DFT results

DFT-r2SCAN predicts that a He interstitial in scandium hafnium nitride Sc₅HfN₄ [C2/m] has a binding energy of one added He atom of -1.99 eV, a volume that one added He atom takes up of 3.9 Å³ and a change of the cell's net moment with one He atom added of 0.00 μB.